{"compound": "CaScAlSiO6", "space_group": "C2", "method": "DFT (r2SCAN)", "per-atom electron population of the occupied Sc(3d) states": 1.2, "centroid of the occupied Sc 3d PDOS (E_VBM = 0) [eV]": -2.55, "per-atom electron population of the occupied Al(3p) states": 0.7, "centroid of the occupied Al 3p PDOS (E_VBM = 0) [eV]": -3.26, "per-atom electron population of the occupied Si(3p) states": 0.9, "centroid of the occupied Si 3p PDOS (E_VBM = 0) [eV]": -4.30}
{"compound": "TiSnS4", "space_group": "P2/m", "method": "r2SCAN+rVV10", "11 component of the elastic stiffness tensor in Voigt notation [GPa]": 125, "12 component of the elastic stiffness tensor in Voigt notation [GPa]": 32.9, "13 component of the elastic stiffness tensor in Voigt notation [GPa]": 13.9, "22 component of the elastic stiffness tensor in Voigt notation [GPa]": 149, "23 component of the elastic stiffness tensor in Voigt notation [GPa]": 12.3, "33 component of the elastic stiffness tensor in Voigt notation [GPa]": 29.7}
{"compound": "amorphous Ge11Sb10Te79", "method": "r2SCAN+rVV10", "remark": "a learned potential made the glass", "harmonic phonon specific heat at 500 K [J/g·K]": 0.204, "harmonic phonon specific heat at 600 K [J/g·K]": 0.205}
{"compound": "Fr2KHoCl6", "space_group": "Fm-3m", "method": "r2SCAN+rVV10", "density of states effective mass for electrons [m_e]": 0.39, "effective density of states at the conduction band edge at 300 K [cm⁻³]": 6.1e+18, "energy separation to the next conduction band [eV]": 0.11, "hole effective mass [m_e]": 3.2, "DOS effective mass m*_DOS (holes) [m_e]": 11, "valence band effective density of states N_v at 300 K [cm⁻³]": 9.4e+20}
{"compound": "IBr", "space_group": "P21/c", "method": "HSE06+D3(BJ)", "remark": "doubtful: it relaxed to a cell whose proportions differ from the given one's by over 8%", "calculated bandgap energy [eV]": 2.62}
{"compound": "CaMg3Cr8F48", "space_group": "P-1", "method": "r2SCAN+U+rVV10", "bulk elastic modulus [GPa]": 23}
{"compound": "Ba3Zn", "space_group": "P4/mmm", "method": "DFT (r2SCAN)", "volumetric mass density [g/cm3]": 4.02}
{"compound": "SrCoO6I", "space_group": "P312", "system": "lattice fixed to that of SrRhO6I", "method": "DD-RSH-CAM", "calculated minimum direct band gap [eV]": 6.549}
{"compound": "Bi2MgMnO6", "space_group": "P21/c", "method": "r2SCAN+U", "46 component of the elastic stiffness tensor in Voigt notation [GPa]": -0.8}
{"compound": "In2ZrCl6", "space_group": "R-3", "method": "HSE06+BSE", "ground-state direct-exciton binding energy [eV]": 0.686, "lowest bright exciton energy [eV]": 2.995, "real part of the complex refractive index at 589 nm with excitonic effects": 2.329}
{"compound": "RuO2", "space_group": "Pa-3", "method": "hybrid DFT (HSE06)", "calculated bandgap energy [eV]": 0.92, "lab value": "RuO2 (rutile, P42/mnm): band gap = 0 eV (metallic, no gap)"}
{"compound": "AgGeNbO5", "space_group": "C2/c", "method": "DFT (r2SCAN)", "remark": "has imaginary modes", "high-frequency relative permittivity": 4.74, "refractive index (RI)": 2.18, "Δn": 0.147, "normal-incidence reflectance below the band gap": 0.137, "electronic polarizability [Å³ per formula unit]": 13.9, "highest LO frequency of the IR-active modes [cm^-1]": 871}
{"compound": "Hf10Ga3Sb3", "space_group": "P-62m", "method": "DFT (r2SCAN)", "cell volume per atom [Å^3/atom]": 20.5}
{"compound": "CaMnIrGe2", "space_group": "I-4m2", "method": "DFT (r2SCAN)", "shear elastic modulus [GPa]": 55.5, "Young's modulus [GPa]": 141, "Poisson's ratio σ": 0.27, "volumetric mass density [g/cm3]": 8.02, "inverse volume compressibility [GPa]": 103, "elastic anisotropy index Aᵁ": 0.06}
{"compound": "MgCdTe2", "space_group": "I-42d", "system": "interstitial Cd", "method": "hybrid DFT (HSE06)", "remark": "further charges may be stable", "(2+/+) double donor level above the valence band [eV]": 1.55, "(2+/+) double donor level below the conduction band [eV]": 0.90, "(+/0) donor level above the valence band [eV]": 1.68, "(+/0) donor level below the conduction band [eV]": 0.77}
{"compound": "BaAlGaTe4", "space_group": "P-42m", "method": "N12", "E_f [eV per atom]": -0.78}
{"compound": "Mg2CuIn8", "space_group": "P4/mmm", "method": "DFT (r2SCAN)", "absorption cross section per unit volume of a small sphere in water from 400 to 700 nm [μm²/μm³]": 4.5, "absorption cross section per unit volume of a small sphere in water from 700 to 1350 nm [μm²/μm³]": 1.3}
{"compound": "AgMg2GaTe4", "space_group": "I-42m", "method": "r2SCAN and r2SCAN+rVV10", "refractive index for light polarized perpendicular to the c axis": 2.616, "refractive index for light polarized along the c axis": 2.563}
{"compound": "Ba2CaAu", "space_group": "P4/mmm", "method": "hybrid DFT (HSE06)", "cell volume per atom [Å^3/atom]": 43.3}
{"compound": "NbIrZn", "space_group": "Cmcm", "method": "DFT (r2SCAN)", "mean atoms-in-molecules (AIM) basin volume for Nb [Å³]": 13.2, "mean atoms-in-molecules (AIM) basin volume for Ir [Å³]": 21.6, "mean atoms-in-molecules (AIM) basin volume for Zn [Å³]": 12.4}
{"compound": "CsNaCeS3", "space_group": "P21/m", "method": "r2SCAN+rVV10", "closest Na–S contact distance [Å]": 2.65, "closest Ce–S contact distance [Å]": 2.66, "closest Cs–S contact distance [Å]": 3.53}
{"compound": "MgRhSb", "space_group": "F-43m", "method": "DFT-PBEsol", "volumetric mass density [g/cm3]": 7.02, "decomposition energy ΔE_d (compound minus competing phases) [meV per atom]": 34, "N(E_F) [per eV per atom]": 0.58}
{"compound": "Hg2ZnSTe2", "space_group": "P3m1", "method": "Stillinger-Weber (force field)", "remark": "without LO-TO splitting", "maximum zone-center phonon frequency (no LO-TO splitting) [cm^-1]": 392}
{"compound": "melilite-type Ba2ZnGe2O7", "system": "hydrogen in an interstitial position, growth conditions most conducive to defect formation", "method": "r2SCAN with HSE06 band edges", "E_f(q = +1, E_F = E_VBM) [eV]": -1.82, "E_f(q = -1, E_F = E_VBM) [eV]": 5.36}
{"compound": "LiTl3Sb2Se6", "space_group": "C2/m", "method": "r2SCAN+rVV10", "closest Li–Se contact distance [Å]": 2.77, "closest Sb–Se contact distance [Å]": 2.80, "closest Tl–Se contact distance [Å]": 3.08}
{"compound": "Co2ZnAl", "space_group": "Fm-3m", "method": "DFT (r2SCAN)", "remark": "The state that began with all its spins parallel has lost its moments, and lies 17 meV per spin above this order in r2SCAN, which is far less than parallel spins do in the model. So its spins don't follow the model, and none of these values can be relied on", "bandwidth of the spin-wave dispersion [meV]": 255}
{"compound": "MnTi4Se8", "space_group": "F-43m", "method": "DFT (r2SCAN)", "per-atom electron population of the occupied Mn(3d) states": 5.3, "E_F-referenced center of mass of the occupied Mn 3d partial DOS [eV]": -3.58, "per-atom electron population of the occupied Ti(3d) states": 2.6, "E_F-referenced center of mass of the occupied Ti 3d partial DOS [eV]": -2.85, "per-atom electron population of the occupied Se(4p) states": 4.6, "E_F-referenced center of mass of the occupied Se 4p partial DOS [eV]": -3.34}
{"compound": "SrInBi", "space_group": "Pnma", "method": "r2SCAN+rVV10", "D(E_F) [per eV per atom]": 0.16}
{"compound": "CdCr2GeO6", "space_group": "R3", "method": "hybrid DFT (HSE06)", "electron band mass [m_e]": 1.41}
{"compound": "Sr2Pd4SnGe3", "space_group": "P-4m2", "method": "DFT (r2SCAN)", "mean atoms-in-molecules (AIM) basin volume for Sr [Å³]": 18.4, "mean atoms-in-molecules (AIM) basin volume for Pd [Å³]": 22.0, "mean atoms-in-molecules (AIM) basin volume for Sn [Å³]": 22.1, "mean atoms-in-molecules (AIM) basin volume for Ge [Å³]": 19.6}
{"compound": "SnGeSi6", "space_group": "Pm", "system": "shear strain of +0.75% between the [100] and [001] directions", "method": "DFT-PBEsol", "lowest q = 0 optical phonon frequency ν_opt (minus sign if imaginary) [cm^-1]": 43.34}
{"compound": "Sc6AuGa5", "space_group": "Cmmm", "method": "DFT (r2SCAN)", "closest Sc–Ga contact distance [Å]": 2.89, "closest Sc–Au contact distance [Å]": 2.91}